Computed values

Formula; Symmetry; Functional; me* [m0]
orthorhombic CsMgAgO2; No. 67; r²SCAN+D3(BJ); 0.74